First-principles data

[DFT (r2SCAN)] tetragonal BaCu3Si (space group P4/nmm, No. 129): electric field gradient Vzz at Ba = -1.60 ×10²¹ V/m², EFG asymmetry (Ba) = 0.00, magnitude of e²qQ/h at the Ba site = 9.14 MHz, position of the highest-frequency peak in the barium NQR spectrum = 4.57 MHz, electric field gradient Vzz at Si = 1.67 ×10²¹ V/m², EFG asymmetry (Si) = 0.00
[DFT (r2SCAN)] Ti2GaSi (space group P21/m): electric field gradient Vzz at Ga = -2.08 ×10²¹ V/m², EFG asymmetry (Ga) = 0.97, magnitude of e²qQ/h at the Ga site = 8.59 MHz, position of the highest-frequency peak in the gallium NQR spectrum = 4.93 MHz, electric field gradient Vzz at Si = -1.09 ×10²¹ V/m², EFG asymmetry (Si) = 0.56
[DFT (r2SCAN)] Ta6PtSn (space group Pm-3): electric field gradient Vzz at Ta = -10.2 ×10²¹ V/m², EFG asymmetry (Ta) = 0.98, magnitude of e²qQ/h at the Ta site = 785 MHz, position of the highest-frequency peak in the tantalum NQR spectrum = 151 MHz, electric field gradient Vzz at Pt = 0.00 ×10²¹ V/m², electric field gradient Vzz at Sn = 0.00 ×10²¹ V/m²
[r2SCAN+U] triclinic MnCr3(PO4)6 (space group P1, No. 1): electric field gradient Vzz at Mn = 0.34 ×10²¹ V/m², EFG asymmetry (Mn) = 0.29, magnitude of e²qQ/h at the Mn site = 2.69 MHz, position of the highest-frequency peak in the manganese NQR spectrum = 0.795 MHz
[DFT (r2SCAN)] LaYRhPd (space group Amm2): electric field gradient Vzz at Rh = 7.21 ×10²¹ V/m², EFG asymmetry (Rh) = 0.94, electric field gradient Vzz at Pd = 7.97 ×10²¹ V/m², EFG asymmetry (Pd) = 0.16, magnitude of e²qQ/h at the Pd site = 127 MHz, position of the highest-frequency peak in the palladium NQR spectrum = 37.9 MHz
[r2SCAN+rVV10] orthorhombic CsCu2NbTe4 (space group Pna2_1, No. 33): electric field gradient Vzz at Cs = 2.16 ×10²¹ V/m², EFG asymmetry (Cs) = 0.31, magnitude of e²qQ/h at the Cs site = 0.179 MHz, position of the highest-frequency peak in the cesium NQR spectrum = 0.038 MHz, electric field gradient Vzz at Nb = -1.76 ×10²¹ V/m², EFG asymmetry (Nb) = 0.12
[DFT (r2SCAN)] tetragonal WNi14Al (space group P4/mmm, No. 123): electric field gradient Vzz at W = -4.18 ×10²¹ V/m², EFG asymmetry (W) = 0.00, electric field gradient Vzz at Al = -0.22 ×10²¹ V/m², EFG asymmetry (Al) = 0.00, magnitude of e²qQ/h at the Al site = 0.789 MHz, position of the highest-frequency peak in the aluminum NQR spectrum = 0.237 MHz
[DFT (r2SCAN)] Cu2Ge (space group Pnma): electric field gradient Vzz at Ge = -7.78 ×10²¹ V/m², EFG asymmetry (Ge) = 0.71, magnitude of e²qQ/h at the Ge site = 36.9 MHz, position of the highest-frequency peak in the germanium NQR spectrum = 5.89 MHz
[DFT (r2SCAN)] orthorhombic YAuSi (space group Immm, No. 71): electric field gradient Vzz at Y = -1.38 ×10²¹ V/m², EFG asymmetry (Y) = 0.83, electric field gradient Vzz at Si = -0.81 ×10²¹ V/m²
[DFT (r2SCAN)] trigonal AgGa8Al6 (space group P-3, No. 147): electric field gradient Vzz at Ag = 4.87 ×10²¹ V/m², EFG asymmetry (Ag) = 0.00, electric field gradient Vzz at Al = -1.07 ×10²¹ V/m², EFG asymmetry (Al) = 0.11, magnitude of e²qQ/h at the Al site = 3.78 MHz, position of the highest-frequency peak in the aluminum NQR spectrum = 1.13 MHz
[DFT (r2SCAN)] Y2PdAu8 (space group Immm): electric field gradient Vzz at Y = 4.98 ×10²¹ V/m², EFG asymmetry (Y) = 0.83, EFG asymmetry (Pd) = 0.98, magnitude of e²qQ/h at the Pd site = 34.7 MHz, position of the highest-frequency peak in the palladium NQR spectrum = 9.21 MHz
[DFT (r2SCAN)] tetragonal Ti2TaRu (space group P4/mmm, No. 123): electric field gradient Vzz at Ti = 0.38 ×10²¹ V/m², EFG asymmetry (Ti) = 0.00, magnitude of e²qQ/h at the Ti site = 2.27 MHz, position of the highest-frequency peak in the titanium NQR spectrum = 0.487 MHz, electric field gradient Vzz at Ta = 5.97 ×10²¹ V/m², EFG asymmetry (Ta) = 0.00
[DFT (r2SCAN)] Hf2NiSi2 (space group C2/m): electric field gradient Vzz at Ni = 2.25 ×10²¹ V/m², EFG asymmetry (Ni) = 0.25, magnitude of e²qQ/h at the Ni site = 8.80 MHz, position of the highest-frequency peak in the nickel NQR spectrum = 4.44 MHz
[DFT (r2SCAN)] TiTcGa (space group I4mm): electric field gradient Vzz at Ti = -1.07 ×10²¹ V/m², EFG asymmetry (Ti) = 0.00, magnitude of e²qQ/h at the Ti site = 6.39 MHz, position of the highest-frequency peak in the titanium NQR spectrum = 1.37 MHz, electric field gradient Vzz at Tc = -11.3 ×10²¹ V/m², EFG asymmetry (Tc) = 0.00
[DFT (r2SCAN)] trigonal LiCdScF6 (space group P-31c, No. 163): electric field gradient Vzz at Sc = 1.60 ×10²¹ V/m², EFG asymmetry (Sc) = 0.00, magnitude of e²qQ/h at the Sc site = 8.53 MHz, position of the highest-frequency peak in the scandium NQR spectrum = 1.83 MHz, electric field gradient Vzz at F = 5.22 ×10²¹ V/m², EFG asymmetry (F) = 0.66
[DFT (r2SCAN)] AgScGeS3 (space group Pnma): electric field gradient Vzz at Ag = -14.4 ×10²¹ V/m², EFG asymmetry (Ag) = 0.17, electric field gradient Vzz at Sc = -3.12 ×10²¹ V/m², EFG asymmetry (Sc) = 0.80, magnitude of e²qQ/h at the Sc site = 16.6 MHz, position of the highest-frequency peak in the scandium NQR spectrum = 3.32 MHz